Computed values

Crystal, Symmetry, Method, Unit cell volume [Å³], Number of atoms in the cell
triclinic Gd2Co2B3C, P1, DFT-r2SCAN, 106.5, 8